{"compound": "ZrIr5", "space_group": "Cmmm", "method": "r2SCAN", "shear modulus [GPa]": 176, "Young's modulus [GPa]": 443, "Poisson ratio": 0.26, "density [g/cm³]": 19.3, "hydrostatic bulk modulus [GPa]": 309, "universal anisotropy index": 0.22}
{"compound": "CuInTeS", "space_group": "Cc", "method": "r2SCAN", "remark": "doubtful: it includes the strain energy of another functional's geometry", "energy of mixing from CuInS2 and CuInTe2 in the I-42d structure [meV/atom]": 26.49}
{"compound": "Ag2CdSnS2Se2", "space_group": "Fmm2", "method": "PBEsol", "lowest optical phonon at the zone centre (negative if imaginary) [cm⁻¹]": 29.12}
{"compound": "In4GaPSb4", "space_group": "R3m", "method": "optB86b-vdW", "density of states within about 0.2 eV of the Fermi level [states/eV per atom]": 0.051}